First-principles data

| Compound | Symmetry | Theory | Result |
|---|---|---|---|
| LaNi2SnGe | P4/nmm | r²SCAN | E_above_hull 0.0 meV atom⁻¹; cohesive energy per atom 4.72 eV/atom; density of states at the Fermi level 0.62 per eV per atom; bare electronic specific heat coefficient γ 7.30 mJ/(mol K²); density 8.01 g cm⁻³; E_form (SOC) -0.642 eV/atom |
| SnLaSe | P4/nmm | r2SCAN+rVV10 | E_above_hull 18 meV atom⁻¹; cohesive energy per atom 5.03 eV/atom; density of states at the Fermi level 0.51 per eV per atom; bare electronic specific heat coefficient γ 3.63 mJ/(mol K²); density 6.60 g cm⁻³; E_form (SOC) -1.566 eV/atom |
| AlIn₂Zr | P4/mmm | r²SCAN | E_above_hull 112 meV atom⁻¹; cohesive energy per atom 3.81 eV/atom; density of states at the Fermi level 0.47 per eV per atom; bare electronic specific heat coefficient γ 4.44 mJ/(mol K²); density 7.02 g cm⁻³ |
| Sr₂BaGe₄ | Immm | r²SCAN | E_above_hull 33 meV atom⁻¹; cohesive energy per atom 3.67 eV/atom; density of states at the Fermi level 0.41 per eV per atom; bare electronic specific heat coefficient γ 6.79 mJ/(mol K²); density 5.04 g cm⁻³ |